Simulation summary

Task: estimate the r2SCAN meta-GGA result for MgZn3S2Te2 [No. 160].
Answer: conventional cell volume (hexagonal axes) 598.8 Å³ and number of atoms in the cell 24

Task: estimate the revTPSS result for CaAg4Al [No. 65].
Answer: conventional cell volume (12 atoms) 235.3 Å³

Task: estimate the r2SCAN+rVV10 result for LiAuSe4 [No. 11].
Answer: conventional cell volume 278.0 Å³ and number of atoms in the cell 12

Task: estimate the r2SCAN+rVV10 result for Rb3Er3PaS8 [No. 166].
Answer: conventional cell volume (hexagonal axes) 1275 Å³, number of formula units Z 3 and volume per atom 28.33 Å³

Task: estimate the r2SCAN meta-GGA result for TbCd3 [No. 194].
Answer: conventional cell volume 185.6 Å³ and number of atoms in the cell 8

Q: What does r2SCAN+rVV10 give for Cs6Te2BrCl [No. 164]?
A: The conventional cell volume is 446.2 Å³, the number of atoms in the cell is 10 and the volume per atom is 44.62 Å³.

Q: What does r2SCAN meta-GGA give for Ta3WB4 [No. 38]?
A: The conventional cell volume (Z = 2) is 175.7 Å³.

Q: What does PET-OMat-S+D3(BJ) (machine-learned potential) give for Sn4TiS4Se6 [P3m1]?
A: The conventional cell volume (15 atoms) is 354.6 Å³ and the volume per atom is 23.64 Å³.

Task: estimate the r2SCAN meta-GGA result for RbTl3(SeO4)2 [P-3m1].
Answer: conventional cell volume (14 atoms) 268.8 Å³

Task: estimate the r2SCAN meta-GGA result for Mg3CdRh4Ge2 [No. 8].
Answer: conventional cell volume 340.7 Å³ and number of atoms in the cell 20

Q: What does r2SCAN+U give for K2NiF5 [No. 55]?
A: The conventional cell volume is 233.9 Å³, the number of formula units Z is 2 and the volume per atom is 14.62 Å³.

Q: What does DFT (PBEsol) give for MgZn2Se2Te [No. 156]?
A: The conventional cell volume is 305.6 Å³ and the number of formula units Z is 2.